InAlSSe₂ (space group Cc, monoclinic) / DFT (LDA) / unit cell volume: 498.4 Å³ / number of formula units Z: 4
HfTi3C4 (space group Cmmm) / DFT-r2SCAN / unit cell volume: 172.2 Å³ / number of atoms in the cell: 16
D022 niobium trialuminide / r2SCAN+D3 / unit cell volume (8 atoms): 124.1 Å³
BeGaSiP3 (space group I-42d) / r2SCAN+rVV10 / unit cell volume (Z = 8): 850.6 Å³ / volume per atom: 17.72 Å³
HfGeZrTiO₈ (space group P2, monoclinic) / MACE-MPA-0 (machine-learned potential) / unit cell volume (12 atoms): 154.9 Å³
K4ICl3 (space group Pm-3m) / PBE+D3(BJ) / unit cell volume (8 atoms): 275.6 Å³
LiGe (space group Cmcm) / DFT-PBEsol / unit cell volume: 132.4 Å³ / number of formula units Z: 4 / volume per atom: 16.55 Å³
AlAu₄Cu₂Sb (space group R3̄m, rhombohedral) / DFT-r2SCAN / unit cell volume (hexagonal axes, Z = 3): 411.8 Å³
CaBa₂O₃ (space group C2/c, monoclinic) / DFT-r2SCAN / unit cell volume (48 atoms): 975.4 Å³
TiZr2S3Se3 (space group P3m1) / r2SCAN+D3(BJ) / unit cell volume (Z = 1): 206.4 Å³ / volume per atom: 22.93 Å³
FeCsF₄ (space group P4/mbm, tetragonal) / r2SCAN+rVV10 / unit cell volume (12 atoms): 193.3 Å³
InGa2AlO6 (space group C2/c) / DFT-r2SCAN / unit cell volume: 440.5 Å³ / number of formula units Z: 4
Sc₃Si₂ (space group P4/mbm, tetragonal) / PET-OMat-S (machine-learned potential) / unit cell volume (10 atoms): 193.0 Å³
ReW₄S₉Te (space group Cm, monoclinic) / HSE06+D3(BJ) / unit cell volume: 525.3 Å³ / number of formula units Z: 2
Hf₃Si₃N₈ (space group C2, monoclinic) / DFT-PBEsol / unit cell volume (Z = 2): 324.5 Å³
Lu₅Si₃ (space group P6₃/mcm, hexagonal) / rev-vdW-DF2 / unit cell volume: 353.0 Å³ / number of formula units Z: 2 / volume per atom: 22.06 Å³
Be4SiC3 (space group I-4m2) / DFT-r2SCAN / unit cell volume: 122.1 Å³ / number of formula units Z: 2
Zn₅S₂SeTe₂ (space group R3m, rhombohedral) / DFT-HSE06 / unit cell volume (hexagonal axes): 722.9 Å³ / number of atoms in the cell: 30 / volume per atom: 24.10 Å³
AlInMn (space group Fmmm, orthorhombic) / DFT-PBEsol / unit cell volume (Z = 8): 425.6 Å³
PtSbS (space group P2₁3, cubic) / DFT-r2SCAN / unit cell volume: 243.6 Å³ / number of atoms in the cell: 12
PbKAs (space group P6₃/mmc, hexagonal) / DFT-r2SCAN / unit cell volume (6 atoms): 171.2 Å³
Pb₃S₂Se (space group C2/c, monoclinic) / DFT-PBEsol / unit cell volume (Z = 4): 638.7 Å³
MoZrN₂ (space group P3̄m1, trigonal) / PBEsol+SOC / unit cell volume (Z = 1): 43.42 Å³
GaNiTa (space group P6̄2m, hexagonal) / DFT-PBEsol / unit cell volume: 125.1 Å³ / number of atoms in the cell: 9